{"compound": "MnSiB", "space_group": "Pmn2_1", "method": "DFT (PBE)", "bulk modulus B [GPa]": 200}